Simulation summary

Task: estimate the DFT (r2SCAN) result for LaRuPF (P4/nmm).
Answer: unit cell volume 136.8 Å³, number of formula units Z 2 and volume per atom 17.10 Å³

Task: estimate the DFT (PBEsol) result for VMnFeGa (F-43m).
Answer: unit cell volume 183.7 Å³ and number of formula units Z 4

Task: estimate the PBE+D3(BJ) result for TaMoS4 (C2/m).
Answer: unit cell volume 432.6 Å³ and number of formula units Z 4

Task: estimate the vdW-DF2 result for Hf5ZrSn2Ge (Amm2).
Answer: unit cell volume 409.3 Å³ and number of atoms in the cell 18

Task: estimate the DFT (PBEsol) result for MnCoZn2 (I4/mmm).
Answer: unit cell volume 97.98 Å³ and number of atoms in the cell 8

Task: estimate the DFT (PBE) result for MgCdZn2SeTe3 (Pm).
Answer: unit cell volume 245.2 Å³ and number of formula units Z 1

Q: What does DFT (r2SCAN) give for Pm3Pd20As6 (Fm-3m)?
A: The unit cell volume (116 atoms) is 1959 Å³.

Q: What does DFT (r2SCAN) give for La3NiAlS7 (P6_3)?
A: The unit cell volume (24 atoms) is 545.0 Å³.

Q: What does DFT (r2SCAN) give for GaGeO3 (P-31m)?
A: The unit cell volume (Z = 2) is 125.1 Å³.

Task: estimate the DFT (PBEsol) result for SnP2S6 (R3).
Answer: unit cell volume (hexagonal axes, Z = 3) 619.4 Å³

Task: estimate the PET-OMat-S (machine-learned potential) result for CuRhS2 (P-3m1).
Answer: unit cell volume (4 atoms) 61.29 Å³ and volume per atom 15.32 Å³

Task: estimate the DFT (r2SCAN) result for Ga3AlAsSb3 (R3m).
Answer: unit cell volume (hexagonal axes) 660.4 Å³, number of formula units Z 3 and volume per atom 27.52 Å³

Q: What does MACE-MPA-0 (machine-learned potential) give for Cs2KRbTe2 (P-4m2)?
A: The unit cell volume is 326.2 Å³, the number of formula units Z is 1 and the volume per atom is 54.36 Å³.

Q: What does r2SCAN+rVV10 give for BaPt2Ag2Au (Cccm)?
A: The unit cell volume is 495.1 Å³ and the number of atoms in the cell is 24.

Task: estimate the r2SCAN+rVV10 result for Mn3FeS6 (P1).
Answer: unit cell volume (Z = 1) 193.7 Å³

Task: estimate the DFT (r2SCAN) result for KRh5ZnP2 (P4/mmm).
Answer: unit cell volume 152.8 Å³ and number of atoms in the cell 9

Task: estimate the DFT (r2SCAN) result for Sr2HfTiO6 (Pmm2).
Answer: unit cell volume 130.2 Å³ and number of formula units Z 1

Task: estimate the DFT (PBE) result for RbVN2 (I-42d).
Answer: unit cell volume (Z = 4) 281.0 Å³

Q: What does PET-OMat-S (machine-learned potential) give for NaFeMnO4 (Imma)?
A: The unit cell volume is 324.8 Å³ and the number of formula units Z is 4.

Q: What does DFT (PBEsol) give for TaW2Mo (Imm2)?
A: The unit cell volume is 128.0 Å³ and the number of formula units Z is 2.

Task: estimate the hybrid DFT (HSE06) result for Al4BP5 (R3m).
Answer: unit cell volume (hexagonal axes) 563.1 Å³, number of formula units Z 3 and volume per atom 18.77 Å³

Task: estimate the SevenNet-l3i5 (machine-learned potential) result for NbVN2 (Pmm2).
Answer: unit cell volume 40.01 Å³ and number of formula units Z 1

Q: What does r2SCAN+rVV10 give for HfTa5C3O (R-3m)?
A: The unit cell volume (hexagonal axes) is 811.8 Å³ and the number of formula units Z is 6.

Q: What does BEEF-vdW give for InAl3N3As (P3m1)?
A: The unit cell volume (8 atoms) is 117.6 Å³.